Computed values

- monoclinic Ag$_2$SnTe$_2$ [C2/c, no. 15]: r²SCAN+rVV10 Ag 4d orbital occupancy per atom 9.8, occupied Ag 4d band centre relative to the VBM -4.85 eV, Sn 5s orbital occupancy per atom 1.9, occupied Sn 5s band centre relative to the VBM -6.45 eV, Sn 5p orbital occupancy per atom 2.0, Te 5s orbital occupancy per atom 1.8
- orthorhombic AcMgH$_5$ [Cmcm, no. 63]: r²SCAN shifted to the HSE06 gap refractive index in the long-wavelength limit 2.28, ε$_∞$ 5.20, real refractive index (589 nm) 2.39, zero-frequency electronic birefringence Δn(0) 0.055, birefringence at a wavelength of 589 nm 0.067, Abbe number V$_d$ 15
- monoclinic Nb$_2$Al$_3$ (100) [C2/m, no. 12], 3.5 Å film: r2SCAN meta-GGA electron work function 3.85 eV
- monoclinic Sc$_4$Ni$_2$Sn$_5$ [P2/m, no. 10]: r2SCAN meta-GGA plasma frequency ω$_p$ 4.00 eV, Fermi velocity v$_F$ (rms) 4.99 ×10⁵ m/s, interconnect figure of merit ρλ 16.3 ×10⁻¹⁶ Ω m², minimum plasma frequency 3.26 eV, largest principal plasma frequency 5.12 eV, figure of merit ρλ along the optimal transport axis 10.2 ×10⁻¹⁶ Ω m²
- Tl2CdI2F2 [I4/mmm]: r²SCAN+rVV10 Tl 6s orbital occupancy per atom 1.9, occupied Tl 6s band centre relative to the VBM -3.66 eV, Tl 6p orbital occupancy per atom 0.8, occupied Tl 6p band centre relative to the VBM -2.91 eV, Cd 4d orbital occupancy per atom 10, occupied Cd 4d band centre relative to the VBM -7.68 eV
- NaY(NH2)4 [Cc]: r2SCAN meta-GGA mean atoms-in-molecules (AIM) charge on Na 0.87 e, mean atoms-in-molecules (AIM) charge on Y 2.22 e, mean atoms-in-molecules (AIM) charge on N -1.42 e, mean atoms-in-molecules (AIM) charge on H 0.32 e
- hexagonal CsGdSeS [P6$_3$mc, no. 186]: r²SCAN+rVV10 average electron effective mass 0.57 mₑ
- monoclinic In$_2$Sb$_4$Te$_9$ [Cm, no. 8], atomically thin sheet, 1 layer: sX-LDA calculated E$_g$ (direct) 0.859 eV
- stannite CuZn$_2$GaSe$_4$ (001) [I$\bar{4}$2m, no. 121], terminated by a half layer of Zn, with 2 Se beneath, from the bulk band edges: r2SCAN meta-GGA surface electron affinity (EA) 3.93 eV
- rhombohedral Mg$_2$Am$_3$Sb$_3$O$_{14}$ [R$\bar{3}$m, no. 166]: r2SCAN meta-GGA mean atoms-in-molecules (AIM) charge on Mg 1.78 e, mean atoms-in-molecules (AIM) charge on Am 2.11 e, mean atoms-in-molecules (AIM) charge on Sb 3.08 e, mean atoms-in-molecules (AIM) charge on O -1.37 e
- delafossite AgCrO2 [R-3m]: r²SCAN+U average on-site harmonic force constant for silver 138 N/m, average on-site harmonic force constant for chromium 375 N/m, average on-site harmonic force constant for oxygen 237 N/m
- orthorhombic NaRhZrO$_4$ [Imma, no. 74], Rh-on-Na antisite defect: r²SCAN with HSE06 band edges (remark: further charges may be stable) full width at half maximum of the emission band at room temperature for hole capture at charge 0 0.50 eV
- Sn2Ge2SeSTe2 [Pm], at 1 GPa: DFT (PBEsol) mean atomic volume 25.1 Å³ per atom
- Na4WO5 [I4]: HSE06+BSE binding energy E$_b$ of the lowest-energy direct exciton 2.132 eV, E$_X$ (lowest bright state) 3.729 eV, refractive index n at 589 nm with electron-hole interaction 1.887
- cubic NbMnFeGa [P$\bar{4}$3m, no. 215]: MACE-MPA-0 (machine-learned potential) lowest optical phonon frequency at Γ (imaginary shown as negative) 135.1 cm-1
- glassy Ge$_{34}$Sb$_{30}$Te$_{36}$: r²SCAN with HSE06's shift (remark: a learned potential made the glass) optical constant n at 1550 nm 5.262